First-principles data

| crystal | symmetry | system | method | calculated energy band gap [eV] | experimental value |
|---|---|---|---|---|---|
| TaVNb2O10 | Pm | - | HSE06 | 3.0 | - |
| GaZn3CuS5 | C2221, #20 | - | r²SCAN | 1.8 | - |
| hexagonal La2O2S | P-3m1 | +1.6% biaxial strain in the (0001) plane | LAK | 3.5 | - |
| 10H-ZnS | - | under uniaxial strain of +1.2% in the [0001] direction | GGA-PBE | 2.0 | unstrained ZnS (sphalerite, F-43m): band gap 3.6 eV |
| Al2AgTi | I-4m2, #119 | - | LDA | 0.0 | - |
| CsPt2S3 | R-3m | - | HSE06 | 2.2 | - |
| Y2KPS2 | P-3m1, #164 | - | GW (G₀W₀@r2SCAN) | 1.9 | - |
| AcRa2SbO6 | P63mc, #186 | - | HSE06 | 4.3 | - |